Calculations on Ca2HfBiO6 (R3, #146) (+1% uniaxial strain along [1-100]) with MACE-MPA-0 (machine-learned potential) yield an energy relative to the unstrained cell of 0.718 meV/atom and a uniaxial stress, positive in tension of 1.602 GPa.
With DFT-PBEsol, we obtain for LiCaSb (P4/nmm, #129) an elastic Debye temperature of 308.3 K.
With r²SCAN+rVV10, we obtain for Bi2O2IBr (P4mm) an energy above hull of 4 meV/atom, a cohesive energy of 3.48 eV/atom, a density of 7.99 g/cm³ and a formation energy with spin-orbit coupling of -1.036 eV/atom.
Calculations on Cd3SiO5 (P4/nmm, #129) with r²SCAN with HSE06 band edges yield a n type limit below conduction band of -1.02 eV.
With DFT-r2SCAN, we obtain for Ag5Au3S4 (P1, #1) a hole mass (at 5° from the normal to the ac plane) of 0.69 m_e, a hole mass (at 8° from a) of 2.3 m_e and a hole mass (at 7° from the normal to the ab plane) of 8.6 m_e.
Calculations on AlB2-type ScB2 with LDA+SOC yield a theoretical band gap of 0.00 eV. Measurements on it find a band gap of 0 eV (a metal, no gap).
With DFT-r2SCAN, we obtain for ordered Sn0.25Ge0.25Si0.5 (I-42d, #122) a mean phonon frequency (Sn) of 132 cm-1, a mean phonon frequency (Ge) of 183 cm-1 and a mean phonon frequency (Si) of 321 cm-1.
With DFT-r2SCAN, we obtain for CdHf/amorphous HfO2 (remark: a learned potential made the glass; this method failed a lab check: effective work function on HfO₂) an effective work function of 3.55 eV.
With a dielectric-dependent hybrid with spin–orbit coupling, we obtain for the β-Al1.5In0.25Ga0.25O3/β-AlGa0.5In0.5O3 interface on a (001) β-Ga2O3 substrate (remark: this method failed a lab check: barrier for holes) a hole barrier from the first layer into the second of -0.355 eV.
Calculations on ErNi4P2 (P42/mnm, #136) with DFT-r2SCAN (remark: 4f moments left out) yield a net moment of 0.00 μB per atom.
Calculations on R-3m RbNdSe2(0001) on R-3c Ga2O3(0001) with r²SCAN+rVV10 with HSE06 band edges (remark: 4f levels left out) yield a valence offset (film less substrate) of 2.82 eV and a conduction offset (film less substrate) of 0.697 eV.
With r²SCAN+rVV10, we obtain for C24H28B2N4Ni (P-1, #2) an electrons per atom (filled shells, N 2p) of 3.5, a band centre from the valence band top (filled shells, N 2p) of -5.74 eV, an electrons per atom (filled shells, H 1s) of 0.7, a band centre from the valence band top (filled shells, H 1s) of -5.92 eV, an electrons per atom (filled shells, Ni 3d) of 8.5 and a band centre from the valence band top (filled shells, Ni 3d) of -1.15 eV.
Calculations on Rb2Te3 (Pnma, #62) with AMSET without the carriers' screening of phonons (r²SCAN's bands fitted to HSE06's, with spin-orbit coupling) yield a mobility of holes at 600 K by AMSET of 2 cm²/(V s), a peak power factor with holes at 600 K by AMSET of 2.9 μW/(cm K²), a Seebeck coefficient with 10¹⁹ holes per cm³ at 600 K by AMSET of 484 μV/K, a peak figure of merit with holes at 600 K for an assumed lattice of 0.16, a mobility of holes at 600 K by AMSET along the second-best axis of 2 cm²/(V s) and a rate at which polar phonons scatter holes in the pure crystal at 600 K of 474.5 per ps.
With DFT-r2SCAN, we obtain for a neutral W vacancy (V_{W}) in TaW3 (P4/mmm, #123) (site 2e at 0 0.5 0.5, W-rich) a defect formation energy of 3.99 eV.
With DFT-r2SCAN, we obtain for La3GaO6 (Cmc21) (remark: signs depend on the cell's orientation) a second-harmonic coefficient (d33) of -2.16 pm/V, a second-harmonic coefficient (d31) of 1.56 pm/V and a second-harmonic coefficient (d32) of 1.01 pm/V.
With DFT-r2SCAN, we obtain for Eu2TiO5 (Pnma) a gap slope with pressure of 12.3 meV/GPa, a theoretical gap slope with log volume of -1.67 eV, a theoretical least direct gap slope with log volume of -1.67 eV, a log moment slope with log volume of 0.13 and a hydrostatic bulk modulus of 135 GPa.
With DFT-r2SCAN, we obtain for YPdIn4 (Cmcm) a field gradient Vzz (Y) of 5.56 ×10²¹ V/m², a field gradient's asymmetry (Y) of 0.46, a field gradient Vzz (Pd) of 2.40 ×10²¹ V/m², a field gradient's asymmetry (Pd) of 0.29, a quadrupole coupling size (Pd) of 38.3 MHz and a highest NQR line (Pd) of 11.3 MHz.
Calculations on C6H12CoN8O8 (P-1, #2) with r²SCAN+rVV10 yield a mean Bader basin volume (Co) of 8.8 Å³, a mean Bader basin volume (C) of 9.1 Å³, a mean Bader basin volume (O) of 17.2 Å³, a mean Bader basin volume (N) of 13.1 Å³ and a mean Bader basin volume (H) of 3.0 Å³.
With PET-OMat-S (machine-learned potential), we obtain for Li2MgCl4 (Cmmm, #65) an energy of formation of -2.00 eV per atom.
With r²SCAN with spin–orbit coupling, we obtain for GeV4Se8 (I-4m2) a magnetic anisotropy constant of 0.12 MJ/m³, a magnetic anisotropy field of 0.97 T, a magnetic hardness parameter of 1.23, a bound on the energy product of 20 kJ/m³ and a spin magnetisation of 0.32 T.
With DFT-HSE06, we obtain for the (010) surface plane of Ag2ZnSiO4 (Pc, #7) (outermost layer O, subsurface AgZnO, from the bulk band edges) a surface ionization energy of 6.88 eV.
With DFT-r2SCAN, we obtain for the TiSi2/InP (001) contact an interface energy of 1.08 J/m².
With DFT-r2SCAN, we obtain for YAlSi (Cmcm, #63) a plasma frequency of 4.30 eV, a rms Fermi velocity of 7.04 ×10⁵ m/s, a resistivity times mean free path of 19.6 ×10⁻¹⁶ Ω m², a lowest plasma frequency of 3.15 eV, a highest plasma frequency of 5.06 eV and a resistivity times mean free path along best axis of 13.4 ×10⁻¹⁶ Ω m².
With DFT-PBEsol, we obtain for Y3MnAl3Pb2 (P-62m, #189) a density of states within about 0.2 eV of the Fermi level of 0.675 states/eV per atom, a spin polarisation near the Fermi level of -63.88 % and a largest spin moment on one atom of 1.837 μB.